| formula | space group | system | method | remark | result | measured |
|---|---|---|---|---|---|---|
| UCe₂K₃Se₆ | C2/m | - | r²SCAN+rVV10 | - | sizes of spin moments (with spin-orbit coupling, Ce) 1.04 μB; sizes of spin moments (with spin-orbit coupling, U) 2.50 μB; net spin moment (with spin-orbit coupling) 4.87 μB per formula unit | - |
| Sc₂S₃O₉ | P6₃/m | - | DFT-r2SCAN | - | mean electron mass 1.80 electron masses | - |
| Y₂CeRb₃S₆ | C2/m | - | r²SCAN+rVV10 | - | net moment 0.08 μB per atom | - |
| hcp aluminum | P6₃/mmc | (10-11) surface, d_slab = 15.3 Å | HSEsol | doubtful: it includes the strain energy of another functional's geometry | surface energy 0.98 J/m² | Al (Fm-3m): mean surface energy 0.98 J/m² (solid-vapor surface) |
| LiRb₅O₂Te | P4/mmm | - | r²SCAN+rVV10 shifted to the HSE06 gap | - | computed onset above band gap 0.34 eV; onset of direct absorption at 10 per μm 3.34 eV; direct absorption at 589 nm 0.017 per μm; efficiency of an ideal solar cell 0.5 μm thick by direct absorption 13.4 % | - |
| IrZrLa | P4/nmm | - | DFT-r2SCAN | - | states at the Fermi level 1.10 per eV per atom | - |
| GdV₀.₂₅Fe₀.₇₅O₃ | Pnma | random alloy | r²SCAN+U | - | mixing energy 2.4 meV/atom; interaction parameter 0.063 eV per shared site; net spin moment 0.00 μB/atom; density 7.48 g/cm³; volume above Vegard's law 0.0 % | - |
| Eu2O2(CO3) | Cmcm | - | DFT-r2SCAN | - | effective density of valence states at 300 K 1e+20 per cm³; distance to the next valence band of its spin 0.00 eV; distance to the valence top of the other spin 0.78 eV | - |